Within HSE06, orthorhombic Pu2In2Br7 (space group Cmmm, orthorhombic) is found to have a theoretical E_gap of 0.00 eV.

Within TM, orthorhombic ZnCa2O3 (space group Immm, orthorhombic) is found to have a theoretical E_gap of 2.74 eV.

Within HSE06, orthorhombic TaHf2TiO8 (space group C222, orthorhombic) (remark: not the ground state) is found to have a theoretical E_gap of 2.16 eV.

Within revTPSS, hexagonal ZnSc3C (space group P63/m, hexagonal) (same cell size and shape as Sc3ZnO) is found to have a theoretical E_gap of 0.00 eV.

orthorhombic BiBa2As (space group Cmcm, orthorhombic) was studied in HSE06, where its theoretical E_gap equals 0.00 eV.

Within HSE06, monoclinic Mg2CdS3 (space group Cc, monoclinic) is found to have a theoretical E_gap of 3.59 eV.

Within r²SCANh, InGa2N3 (space group Cmc21) is found to have a theoretical E_gap of 2.10 eV.

Within HSE06, orthorhombic AgTeS2 (space group Pmn21, orthorhombic) (at 1 gigapascals) is found to have a theoretical E_gap of 0.00 eV.

Within HSE06, the tetragonal CuNpPO (100) surface (space group P4/nmm, tetragonal) (thickness t = 3.7 Å) is found to have a theoretical E_gap of 0.00 eV.

Within HSE06, the monoclinic ordered Mg0.25Cd0.75S0.25Se0.75 (010) surface (space group Cm, monoclinic) (thickness t = 8.5 Å) is found to have a theoretical E_gap of 2.79 eV.

monoclinic Pd3PtGe4 (space group Pm, monoclinic) ([100]–[010] shear strain: +2.25%) was studied in LDA, where its theoretical E_gap equals 0.00 eV.

Nb3W3Ge2Si (space group P-62m) was studied in r2SCAN, where its theoretical E_gap equals 0.00 eV.

Experimentally, unstrained TiSi (Pnma) has a band gap of 0 eV (metallic, no gap). Within HSE06, B27 titanium monosilicide ([010]–[001] shear strain: +4.5%) is found to have a theoretical E_gap of 0.00 eV.

Zr2Nb4C3 (space group P-3m1) (on the lattice of Ti2Nb4C3) was studied in BLYP, where its theoretical E_gap equals 0.00 eV.

trigonal Ge2Sb2TeSe2S2 (space group P-3m1, trigonal) was studied in HSE06+D3, where its theoretical E_gap equals 0.87 eV.

wurtsalt ZrZnN2 was studied in GW (G₀W₀@r²SCAN), where its theoretical E_gap equals 3.14 eV.